Computed values

## Li3VTe4 (P-43m)
DFT (PBEsol) results
directionally averaged hole effective mass (harmonic mean): 1.054 m0
C11: 18.68 GPa
C12: 2.32 GPa
C44: -0.05 GPa

## CdPO₂Cl (No. 11)
DFT (PBEsol) results
directionally averaged hole effective mass (harmonic mean): 1.170 m0

## Ga₃Al₃Sb₂PAs₃ (No. 8), +3% uniaxial strain along [100], other dimensions held
SCAN results
directionally averaged hole effective mass (harmonic mean): 0.159 m0

## Mg₃Hf₂ZrO₉ (No. 65)
DFT (PBEsol) results
remark: doubtful
directionally averaged hole effective mass (harmonic mean): 0.638 m0